Within MS0, Ta3Co4Al [P4/mmm, no. 123] is found to have a unit cell volume of 104.4 Å³ and a number of atoms in the cell of 8. RbPt2S3 [R-3m, no. 166] was studied in HSEsol, where its unit cell volume (hexagonal axes, Z = 6) equals 857.2 Å³ and its volume per atom equals 23.81 Å³. RbMnCrS2 [P4_2/mmc, no. 131] was studied in r2SCAN, where its unit cell volume equals 222.4 Å³, its number of formula units Z equals 2 and its volume per atom equals 22.24 Å³. Re3H [Immm, no. 71] was studied in rev-vdW-DF2, where its unit cell volume equals 92.56 Å³ and its number of formula units Z equals 2. TaCu6Al [P4/mmm, no. 123] was studied in PBEsol, where its unit cell volume equals 100.9 Å³ and its number of atoms in the cell equals 8. Within r²SCAN+rVV10, MgO is found to have a unit cell volume of 73.84 Å³ and a number of formula units Z of 4. NaGeNbO5 [Cc, no. 9] was studied in r2SCAN, where its unit cell volume equals 413.1 Å³, its number of atoms in the cell equals 32 and its volume per atom equals 12.91 Å³. Within r²SCAN+U, CrV2O6 [C2/m] is found to have a unit cell volume (Z = 2) of 189.9 Å³.